Calculated properties

According to HSEsol, MgPt₂Ni (space group No. 123) (spin polarization neglected) (remark: doubtful: it includes the strain energy of another functional's geometry) has a total energy relative to the FM-initialised calculation of 538.3 meV per Ni atom.